{"compound": "TaWNb2", "space_group": "#225", "method": "PET-MAD-S 1.6 (machine-learned potential)", "cell volume [Å³]": 280.2, "number of atoms in the cell": 16}
{"compound": "ZrNbO4F", "space_group": "#17", "method": "TM", "cell volume [Å³]": 187.0, "number of atoms in the cell": 14}
{"compound": "FeF2 (iron difluoride)", "space_group": "#61", "method": "r²SCAN+U", "cell volume (Z = 4) [Å³]": 135.5}
{"compound": "SrZnInGa2", "space_group": "#44", "method": "PBEsol", "cell volume (Z = 2) [Å³]": 216.8}
{"compound": "B2NP", "space_group": "#160", "method": "PET-OMAD-S (machine-learned potential)", "cell volume (hexagonal axes, Z = 3) [Å³]": 104.1}
{"compound": "SnGeF4", "space_group": "P21", "method": "r²SCAN+rVV10", "cell volume [Å³]": 191.6, "number of formula units Z": 2, "volume per atom [Å³]": 15.97}
{"compound": "ScSnTe", "space_group": "#129", "method": "r²SCAN+SOC", "cell volume (Z = 2) [Å³]": 151.5, "volume per atom [Å³]": 25.26}
{"compound": "Fe3Co2Ni", "space_group": "#164", "method": "MACE-MPA-0 (machine-learned potential)", "cell volume [Å³]": 70.14, "number of atoms in the cell": 6, "volume per atom [Å³]": 11.69}
{"compound": "NbIr3", "space_group": "#194", "method": "PET-OMAD-S (machine-learned potential)", "cell volume [Å³]": 116.7, "number of atoms in the cell": 8, "volume per atom [Å³]": 14.59}
{"compound": "Bi2TaPO8", "space_group": "#13", "method": "r2SCAN", "cell volume [Å³]": 344.6, "number of formula units Z": 2}
{"compound": "Ti3SnO8", "space_group": "#148", "method": "PBEsol", "cell volume (hexagonal axes) [Å³]": 356.3, "number of atoms in the cell": 36}
{"compound": "Pt3Sn2TeS", "space_group": "#160", "method": "MACE-MPA-0 (machine-learned potential)", "remark": "doubtful: it relaxed to a cell whose proportions differ from the given one's by over 8%", "cell volume (hexagonal axes, 21 atoms) [Å³]": 454.3}
{"compound": "CdSiNSb", "space_group": "P3m1", "method": "PBE", "cell volume (4 atoms) [Å³]": 87.04}
{"compound": "Gd2AsO2", "space_group": "#139", "method": "SCAN+rVV10", "cell volume (Z = 2) [Å³]": 183.7}
{"compound": "MgYAu2", "space_group": "#123", "method": "PBEsol", "cell volume (Z = 1) [Å³]": 79.74}
{"compound": "WTa3", "space_group": "P4/mmm", "method": "LAK", "cell volume (4 atoms) [Å³]": 72.60, "volume per atom [Å³]": 18.15}
{"compound": "Sc2GaAlO6", "space_group": "P-6m2", "method": "PBEsol", "cell volume (10 atoms) [Å³]": 106.5}
{"compound": "Ru3Rh", "space_group": "#59", "method": "SevenNet-l3i5 (machine-learned potential)", "cell volume (8 atoms) [Å³]": 111.6}
{"compound": "FePt12Al3", "space_group": "#123", "method": "r2SCAN", "cell volume [Å³]": 235.0, "number of atoms in the cell": 16}
{"compound": "Mg2RhGa", "space_group": "#194", "method": "r2SCAN", "cell volume [Å³]": 139.8, "number of atoms in the cell": 8}
{"compound": "Ba2AuP", "space_group": "#166", "method": "r2SCAN", "cell volume (hexagonal axes, Z = 3) [Å³]": 441.7}
{"compound": "La6Si2O3N6", "space_group": "P-1", "method": "r²SCAN+rVV10", "cell volume (Z = 1) [Å³]": 256.4}
{"compound": "RbNaCuP", "space_group": "#11", "method": "PET-OMat-S (machine-learned potential)", "cell volume (8 atoms) [Å³]": 214.2}
{"compound": "Hg3Se2Cl2", "space_group": "#199", "method": "r2SCAN", "cell volume (Z = 4) [Å³]": 774.3}